Ca₆CAs₂Te [P4/mmm] was studied in MACE-MPA-0 (machine-learned potential), where its conventional cell volume equals 315.7 Å³ and its number of formula units Z equals 1. InSb [Pmna] was studied in r2SCAN, where its volume of the conventional unit cell (Z = 8) equals 450.6 Å³. Within LDA, YSc2In2N5 [Imm2] is found to have a volume of the unit cell (Z = 2) of 241.3 Å³ and a volume per atom of 12.06 Å³. BiSnIn [P3m1] was studied in r2SCAN, where its unit cell volume equals 92.57 Å³ and its number of atoms in the cell equals 3. Within r2SCAN, GaIrOsHf [F4̄3m] is found to have a volume of the unit cell (16 atoms) of 247.2 Å³ and a volume per atom of 15.45 Å³. Zn₂₄Hg₇GeSe₃₂ [Cm] was studied in HSE06, where its volume of the conventional unit cell (128 atoms) equals 3156 Å³. Ni₂Y [Fd3̄m] was studied in PBE, where its cell volume V equals 371.0 Å³ and its number of atoms in the cell equals 24. Within r2SCAN, Cd₂MgLi [Fm3̄m] is found to have a conventional cell volume (16 atoms) of 313.9 Å³ and a volume per atom of 19.62 Å³. Ga₂S₂Te [I4₁md] was studied in WC, where its conventional cell volume (20 atoms) equals 508.6 Å³ and its volume per atom equals 25.43 Å³. Within PBE, GaAl₃In₄S₁₂ [R3] is found to have a unit-cell volume (hexagonal axes) of 1209 Å³, a number of formula units Z of 3 and a volume per atom of 20.14 Å³. Within PBEsol, ZnRu₄V₃ [R3̄m] is found to have a unit cell volume (hexagonal axes, Z = 3) of 313.5 Å³. HgZn₂Se₃ [P1] was studied in PET-OMat-S+D3(BJ) (machine-learned potential), where its unit-cell volume equals 266.0 Å³ and its number of formula units Z equals 2.